{"compound": "cubic CdSe(100) with a TaC(100) overlayer", "method": "r2SCAN+rVV10", "shortest nearest-neighbour distance across the interface [angstrom]": 2.39, "interfacial dipole [eV]": -0.48}